Calculated properties

[an estimate of Ce³⁺'s light (r2SCAN+U ΔSCF and a learned potential's force constants, scaled to measurement)] yttrium amide [R3̄]: estimated Eem (Ce³⁺, 5d→4f) = 2.66 eV
[r2SCAN+rVV10] Dy₃S₈ScTl₄ [R3̄m] (remark: 4f levels left out): hull distance = 9 meV per atom, crystal density = 6.68 g/cm^3, E_form (SOC) = -1.663 eV atom⁻¹